Simulation summary

1. triclinic B8 Br6 P4 [P-1]: r²SCAN + SOC magnitude of the valence-band spin splitting 0.00 meV, valence-band linear Rashba/Dresselhaus spin-splitting coefficient 0.00 eV Å, SOC-induced conduction-band spin splitting 0.00 meV, SOC-induced spin-splitting parameter α (conduction band) 0.00 eV Å
2. tetragonal Mg-Ga compound MgGa3 [I4/mmm]: r2SCAN shear elastic modulus 16.6 GPa, modulus of elasticity 45.5 GPa, Poisson ratio 0.37, theoretical density 5.43 g/cm3, inverse volume compressibility 57.7 GPa, AU 0.14